First-principles data

HSE06+D3 run on C2H4P4 (Cc) finished: volume of the conventional unit cell (Z = 4) = 709.2 Å³